SCAN+rVV10 gives Be3Zn3SeTe5 [P3m1] a unit cell volume of 290.4 Å³ and a number of atoms in the cell of 12.
PBEsol gives HfSiO4 [I41/amd] a volume of the unit cell (Z = 4) of 260.6 Å³.
PET-OMat-S (machine-learned potential) gives LiAgCuTaTe₄ [#16] a unit-cell volume of 255.1 Å³ and a number of formula units Z of 1.
rSCAN gives BaSrAuSb [#216] a unit-cell volume (16 atoms) of 531.4 Å³ and a volume per atom of 33.21 Å³.
r2SCAN gives cubic Laves phase ScIr₂ a volume of the conventional unit cell (24 atoms) of 398.4 Å³ and a volume per atom of 16.60 Å³.
LDA gives Re₅Fe₃ [#65] a unit-cell volume of 202.6 Å³ and a number of formula units Z of 2.
PBEsol gives Cd2SnSiP4 [I-4] a unit-cell volume of 366.7 Å³, a number of atoms in the cell of 16 and a volume per atom of 22.92 Å³.
r2SCAN predicts that Ag₇Al₃ [#38] has a unit cell volume of 330.8 Å³ and a number of atoms in the cell of 20.
PBEsol gives LaCuSb₂O₇Cl [#123] a cell volume V (Z = 1) of 177.5 Å³ and a volume per atom of 14.79 Å³.
r2SCAN gives BaCd4Al12Te3Se6S12 [Fmm2] a cell volume V of 3973 Å³ and a number of atoms in the cell of 152.
PBEsol predicts that BiSbTe4 [P-6m2] has a unit cell volume (6 atoms) of 186.3 Å³ and a volume per atom of 31.06 Å³.
r2SCAN+rVV10 gives Ge₂Bi₅ [#74] a conventional cell volume (Z = 20) of 4574 Å³.
r2SCAN gives YMoSi [#129] a cell volume V of 116.7 Å³ and a number of atoms in the cell of 6.
PBEsol predicts that BaPtTe [#63] has a unit cell volume (12 atoms) of 337.3 Å³.
rev-vdW-DF2 predicts that NbSnSe2Te2 [P2/m] has a unit cell volume of 165.6 Å³ and a number of atoms in the cell of 6.
r2SCAN+rVV10 gives NbSnPt₂S₈ [#10] a volume of the unit cell (12 atoms) of 244.0 Å³.